DFT results

## YPdZnGa$_2$ [#119]
r2SCAN results
avg. Bader charge (Y): 1.72 e
avg. Bader charge (Pd): -0.93 e
avg. Bader charge (Zn): -0.06 e
avg. Bader charge (Ga): -0.37 e